Computed values

Task: estimate the DFT-HSE06 result for Hf3O3N2 in Cmcm.
Answer: cell volume V (32 atoms) 447.0 Å³

Task: estimate the PET-OMat-S (machine-learned potential) result for Ca3FeN3 in Cmcm.
Answer: volume of the unit cell 431.1 Å³, number of formula units Z 4 and volume per atom 15.39 Å³

Q: What does DFT-PBEsol give for TaNO in I41md?
A: The volume of the conventional unit cell (Z = 4) is 156.0 Å³.

Task: estimate the revPBE+D3(BJ) result for SnGePAs in Cm.
Answer: unit-cell volume (8 atoms) 163.5 Å³

Task: estimate the HISS result for Na2Al2OSe3 in C2.
Answer: unit cell volume 351.4 Å³, number of formula units Z 2 and volume per atom 21.96 Å³

Task: estimate the DFT-PBEsol result for NaAg3Br3I in Cm.
Answer: unit cell volume 498.5 Å³ and number of formula units Z 2

Q: What does DFT-PBE give for B27 titanium monosilicide?
A: The volume of the unit cell is 119.3 Å³ and the number of atoms in the cell is 8.

Task: estimate the vdW-DF-C09 result for GaSb in R-3m.
Answer: volume of the unit cell (hexagonal axes) 355.0 Å³ and number of formula units Z 6

Task: estimate the DFT-r2SCAN result for ScPd7Ge2 in I4/mmm.
Answer: cell volume V 322.0 Å³ and number of formula units Z 2

Task: estimate the DFT-r2SCAN result for Ru4AlGe3 in Im-3m.
Answer: unit cell volume (Z = 2) 215.1 Å³

Q: What does SevenNet-0+D3(BJ) (machine-learned potential) give for CsPbBr2Cl in P4/mmm?
A: The unit-cell volume (5 atoms) is 200.0 Å³ and the volume per atom is 40.00 Å³.

Task: estimate the DFT-PBEsol result for MoAl12 in Im-3.
Answer: volume of the conventional unit cell (26 atoms) 428.0 Å³